Q: What does r²SCAN+rVV10 give for LiReO2F4 (space group P-421m)?
A: The Li-site V$_{zz}$ is -0.026 ×10²¹ V/m², the lithium electric field gradient (EFG) asymmetry parameter is 0.55, the size of the Li NMR quadrupolar coupling C$_Q$ is 0.025 MHz, the highest nuclear quadrupole resonance frequency of lithium is 0.013 MHz, the Re-site V$_{zz}$ is 22.8 ×10²¹ V/m² and the rhenium electric field gradient (EFG) asymmetry parameter is 0.78.

Q: What does r²SCAN+rVV10 give for CaUBr6 (space group C2/c)?
A: The Ca-site V$_{zz}$ is 0.43 ×10²¹ V/m², the calcium electric field gradient (EFG) asymmetry parameter is 0.19, the size of the Ca NMR quadrupolar coupling C$_Q$ is 0.419 MHz and the highest nuclear quadrupole resonance frequency of calcium is 0.090 MHz.

Task: estimate the DFT-r2SCAN result for cubic Ge(SeO$_3$)$_2$ (space group Pa$\bar{3}$).
Answer: O-site V$_{zz}$ 14.9 ×10²¹ V/m², oxygen electric field gradient (EFG) asymmetry parameter 0.48, size of the O NMR quadrupolar coupling C$_Q$ 9.23 MHz and highest nuclear quadrupole resonance frequency of oxygen 2.66 MHz

Task: estimate the r²SCAN+rVV10 result for Rb2Ag2SrI6 (space group C2/m).
Answer: Rb-site V$_{zz}$ -0.99 ×10²¹ V/m², rubidium electric field gradient (EFG) asymmetry parameter 0.10, size of the Rb NMR quadrupolar coupling C$_Q$ 3.18 MHz, highest nuclear quadrupole resonance frequency of rubidium 1.59 MHz, Ag-site V$_{zz}$ 12.7 ×10²¹ V/m² and silver electric field gradient (EFG) asymmetry parameter 0.32

Q: What does r²SCAN+U give for ZnFeP2O7 (space group P-1)?
A: The Zn-site V$_{zz}$ is -4.78 ×10²¹ V/m², the zinc electric field gradient (EFG) asymmetry parameter is 0.39, the size of the Zn NMR quadrupolar coupling C$_Q$ is 14.1 MHz, the highest nuclear quadrupole resonance frequency of zinc is 4.11 MHz, the Fe-site V$_{zz}$ is 14.9 ×10²¹ V/m² and the iron electric field gradient (EFG) asymmetry parameter is 0.54.

Q: What does DFT-r2SCAN give for monoclinic NaAlSeS (space group Cc)?
A: The Na-site V$_{zz}$ is 1.05 ×10²¹ V/m², the sodium electric field gradient (EFG) asymmetry parameter is 0.11, the size of the Na NMR quadrupolar coupling C$_Q$ is 2.63 MHz, the highest nuclear quadrupole resonance frequency of sodium is 1.32 MHz, the Al-site V$_{zz}$ is 1.18 ×10²¹ V/m² and the aluminum electric field gradient (EFG) asymmetry parameter is 0.08.

Q: What does DFT-r2SCAN give for hexagonal HfPt$_2$Zn$_3$ (space group P6/mmm)?
A: The Hf-site V$_{zz}$ is 39.5 ×10²¹ V/m², the hafnium electric field gradient (EFG) asymmetry parameter is 0.00, the size of the Hf NMR quadrupolar coupling C$_Q$ is 3221 MHz, the highest nuclear quadrupole resonance frequency of hafnium is 690 MHz, the Zn-site V$_{zz}$ is 7.48 ×10²¹ V/m² and the zinc electric field gradient (EFG) asymmetry parameter is 0.69.

Task: estimate the DFT-r2SCAN result for tetragonal Ba$_2$GaO$_3$F (space group P4/nmm).
Answer: Ga-site V$_{zz}$ 1.12 ×10²¹ V/m², gallium electric field gradient (EFG) asymmetry parameter 0.00, size of the Ga NMR quadrupolar coupling C$_Q$ 4.62 MHz, highest nuclear quadrupole resonance frequency of gallium 2.31 MHz, F-site V$_{zz}$ -0.41 ×10²¹ V/m² and fluorine electric field gradient (EFG) asymmetry parameter 0.00

Task: estimate the DFT-r2SCAN result for tetragonal BaIn$_6$Sn (space group P4/mmm).
Answer: Sn-site V$_{zz}$ -6.30 ×10²¹ V/m² and tin electric field gradient (EFG) asymmetry parameter 0.00

Q: What does r²SCAN+U+rVV10 give for triclinic C$_{12}$H$_{22}$Cl$_2$CoN$_2$O$_{12}$ (space group P$\bar{1}$)?
A: The N-site V$_{zz}$ is -8.44 ×10²¹ V/m², the nitrogen electric field gradient (EFG) asymmetry parameter is 0.08, the size of the N NMR quadrupolar coupling C$_Q$ is 4.17 MHz, the highest nuclear quadrupole resonance frequency of nitrogen is 3.21 MHz, the Co-site V$_{zz}$ is -11.5 ×10²¹ V/m² and the cobalt electric field gradient (EFG) asymmetry parameter is 0.68.

Q: What does DFT-r2SCAN give for hexagonal Yb$_5$Ge$_3$ (space group P6$_3$/mcm)?
A: The Ge-site V$_{zz}$ is 6.95 ×10²¹ V/m², the germanium electric field gradient (EFG) asymmetry parameter is 0.17, the size of the Ge NMR quadrupolar coupling C$_Q$ is 33.0 MHz and the highest nuclear quadrupole resonance frequency of germanium is 5.48 MHz.

Task: estimate the DFT-r2SCAN result for hexagonal ScCoSb (space group P$\bar{6}$2m).
Answer: Sc-site V$_{zz}$ 0.08 ×10²¹ V/m², scandium electric field gradient (EFG) asymmetry parameter 0.57, size of the Sc NMR quadrupolar coupling C$_Q$ 0.409 MHz, highest nuclear quadrupole resonance frequency of scandium 0.085 MHz, Co-site V$_{zz}$ 1.04 ×10²¹ V/m² and cobalt electric field gradient (EFG) asymmetry parameter 0.13

Task: estimate the r²SCAN+U result for monoclinic Rb$_3$Mn$_2$PaO$_8$ (space group C2).
Answer: Mn-site V$_{zz}$ 4.32 ×10²¹ V/m², manganese electric field gradient (EFG) asymmetry parameter 0.70, size of the Mn NMR quadrupolar coupling C$_Q$ 34.5 MHz and highest nuclear quadrupole resonance frequency of manganese 9.59 MHz

Task: estimate the r²SCAN+rVV10 result for C11H19NO6 (space group P21).
Answer: N-site V$_{zz}$ -9.61 ×10²¹ V/m², nitrogen electric field gradient (EFG) asymmetry parameter 0.23, size of the N NMR quadrupolar coupling C$_Q$ 4.75 MHz and highest nuclear quadrupole resonance frequency of nitrogen 3.84 MHz

Q: What does r²SCAN+rVV10 give for C4H4N6S4Zn (space group P212121)?
A: The Zn-site V$_{zz}$ is -3.02 ×10²¹ V/m², the zinc electric field gradient (EFG) asymmetry parameter is 0.97, the size of the Zn NMR quadrupolar coupling C$_Q$ is 8.90 MHz and the highest nuclear quadrupole resonance frequency of zinc is 2.37 MHz.

Task: estimate the DFT-r2SCAN result for tetragonal LaZn$_2$Ge (space group P4/mmm).
Answer: La-site V$_{zz}$ 7.58 ×10²¹ V/m², lanthanum electric field gradient (EFG) asymmetry parameter 0.00, size of the La NMR quadrupolar coupling C$_Q$ 37.7 MHz, highest nuclear quadrupole resonance frequency of lanthanum 8.09 MHz, Zn-site V$_{zz}$ 1.29 ×10²¹ V/m² and zinc electric field gradient (EFG) asymmetry parameter 0.48

Q: What does r²SCAN+rVV10 give for monoclinic K$_5$Mn$_2$S$_6$ (space group C2/c)?
A: The Mn-site V$_{zz}$ is -3.16 ×10²¹ V/m², the manganese electric field gradient (EFG) asymmetry parameter is 0.52, the size of the Mn NMR quadrupolar coupling C$_Q$ is 25.2 MHz and the highest nuclear quadrupole resonance frequency of manganese is 7.21 MHz.

Task: estimate the DFT-r2SCAN result for orthorhombic Pt$_2$NiAl (space group Cmmm).
Answer: Ni-site V$_{zz}$ 1.54 ×10²¹ V/m², size of the Ni NMR quadrupolar coupling C$_Q$ 6.02 MHz, highest nuclear quadrupole resonance frequency of nickel 3.06 MHz, Al-site V$_{zz}$ -0.76 ×10²¹ V/m² and aluminum electric field gradient (EFG) asymmetry parameter 0.65

Q: What does DFT-r2SCAN give for monoclinic IrCuCdH$_6$ (space group C2)?
A: The Cu-site V$_{zz}$ is 9.58 ×10²¹ V/m², the copper electric field gradient (EFG) asymmetry parameter is 0.03, the size of the Cu NMR quadrupolar coupling C$_Q$ is 51.0 MHz, the highest nuclear quadrupole resonance frequency of copper is 25.5 MHz, the Cd-site V$_{zz}$ is -28.6 ×10²¹ V/m² and the cadmium electric field gradient (EFG) asymmetry parameter is 0.16.

Q: What does DFT-r2SCAN give for trigonal La$_3$Ga$_5$HfO$_{14}$ (space group P321)?
A: The La-site V$_{zz}$ is -8.70 ×10²¹ V/m², the lanthanum electric field gradient (EFG) asymmetry parameter is 0.55, the size of the La NMR quadrupolar coupling C$_Q$ is 43.3 MHz, the highest nuclear quadrupole resonance frequency of lanthanum is 9.00 MHz, the Hf-site V$_{zz}$ is -14.2 ×10²¹ V/m² and the hafnium electric field gradient (EFG) asymmetry parameter is 0.00.

Q: What does r²SCAN+rVV10 give for monoclinic C$_9$H$_{13}$NO$_4$ (space group Cc)?
A: The N-site V$_{zz}$ is 2.46 ×10²¹ V/m², the nitrogen electric field gradient (EFG) asymmetry parameter is 0.66, the size of the N NMR quadrupolar coupling C$_Q$ is 1.22 MHz and the highest nuclear quadrupole resonance frequency of nitrogen is 1.11 MHz.

Task: estimate the DFT-r2SCAN result for tetragonal Ca$_2$Pt$_4$P$_3$ (space group I$\bar{4}$m2).
Answer: Ca-site V$_{zz}$ 0.49 ×10²¹ V/m², calcium electric field gradient (EFG) asymmetry parameter 0.81, size of the Ca NMR quadrupolar coupling C$_Q$ 0.483 MHz and highest nuclear quadrupole resonance frequency of calcium 0.096 MHz

Task: estimate the DFT-r2SCAN result for rhombohedral CsNbF$_6$ (space group R$\bar{3}$).
Answer: Cs-site V$_{zz}$ 5.49 ×10²¹ V/m², cesium electric field gradient (EFG) asymmetry parameter 0.00, size of the Cs NMR quadrupolar coupling C$_Q$ 0.455 MHz, highest nuclear quadrupole resonance frequency of cesium 0.098 MHz, Nb-site V$_{zz}$ -1.72 ×10²¹ V/m² and niobium electric field gradient (EFG) asymmetry parameter 0.00

Q: What does DFT-r2SCAN give for triclinic Ag$_2$PdSnF$_8$ (space group P$\bar{1}$)?
A: The Ag-site V$_{zz}$ is 3.16 ×10²¹ V/m², the silver electric field gradient (EFG) asymmetry parameter is 0.72, the Sn-site V$_{zz}$ is 13.0 ×10²¹ V/m² and the tin electric field gradient (EFG) asymmetry parameter is 0.38.

Task: estimate the DFT-r2SCAN result for tetragonal Sr$_2$MgPt$_3$Ga$_4$ (space group P$\bar{4}$m2).
Answer: Sr-site V$_{zz}$ 3.77 ×10²¹ V/m², strontium electric field gradient (EFG) asymmetry parameter 0.09, size of the Sr NMR quadrupolar coupling C$_Q$ 27.8 MHz, highest nuclear quadrupole resonance frequency of strontium 4.63 MHz, Mg-site V$_{zz}$ 0.26 ×10²¹ V/m² and magnesium electric field gradient (EFG) asymmetry parameter 0.00

Q: What does DFT-r2SCAN give for tetragonal WPd$_8$ (space group I4/mmm)?
A: The W-site V$_{zz}$ is -3.02 ×10²¹ V/m² and the tungsten electric field gradient (EFG) asymmetry parameter is 0.00.

Q: What does DFT-r2SCAN give for orthorhombic Hf$_2$TiAl (space group Pmma)?
A: The Ti-site V$_{zz}$ is 1.55 ×10²¹ V/m², the titanium electric field gradient (EFG) asymmetry parameter is 0.75, the size of the Ti NMR quadrupolar coupling C$_Q$ is 9.26 MHz, the highest nuclear quadrupole resonance frequency of titanium is 1.87 MHz, the Al-site V$_{zz}$ is 1.92 ×10²¹ V/m² and the aluminum electric field gradient (EFG) asymmetry parameter is 0.39.

Q: What does DFT-r2SCAN give for SrGa4 (space group I4/mmm)?
A: The Sr-site V$_{zz}$ is 1.85 ×10²¹ V/m², the strontium electric field gradient (EFG) asymmetry parameter is 0.00, the size of the Sr NMR quadrupolar coupling C$_Q$ is 13.6 MHz and the highest nuclear quadrupole resonance frequency of strontium is 2.27 MHz.

Q: What does DFT-r2SCAN give for VW3Mo2 (space group Cmmm)?
A: The V-site V$_{zz}$ is -1.07 ×10²¹ V/m², the vanadium electric field gradient (EFG) asymmetry parameter is 0.65, the size of the V NMR quadrupolar coupling C$_Q$ is 1.34 MHz and the highest nuclear quadrupole resonance frequency of vanadium is 0.275 MHz.

Q: What does r²SCAN+rVV10 give for tetragonal TlInGa$_2$I$_8$ (space group I$\bar{4}$m2)?
A: The Tl-site V$_{zz}$ is -3.68 ×10²¹ V/m², the thallium electric field gradient (EFG) asymmetry parameter is 0.00, the In-site V$_{zz}$ is -1.55 ×10²¹ V/m², the indium electric field gradient (EFG) asymmetry parameter is 0.00, the size of the In NMR quadrupolar coupling C$_Q$ is 29.0 MHz and the highest nuclear quadrupole resonance frequency of indium is 4.84 MHz.

Task: estimate the DFT-r2SCAN result for monoclinic ScTi$_2$NbN$_4$ (space group P2/m).
Answer: Sc-site V$_{zz}$ -0.57 ×10²¹ V/m², scandium electric field gradient (EFG) asymmetry parameter 0.32, size of the Sc NMR quadrupolar coupling C$_Q$ 3.03 MHz, highest nuclear quadrupole resonance frequency of scandium 0.643 MHz, Nb-site V$_{zz}$ -1.53 ×10²¹ V/m² and niobium electric field gradient (EFG) asymmetry parameter 0.92

Task: estimate the r²SCAN+U result for monoclinic Cs$_2$CrCl$_5$·4H$_2$O (space group C2/c).
Answer: Cs-site V$_{zz}$ -1.59 ×10²¹ V/m², cesium electric field gradient (EFG) asymmetry parameter 0.31, size of the Cs NMR quadrupolar coupling C$_Q$ 0.132 MHz, highest nuclear quadrupole resonance frequency of cesium 0.028 MHz, Cr-site V$_{zz}$ 1.12 ×10²¹ V/m² and chromium electric field gradient (EFG) asymmetry parameter 0.89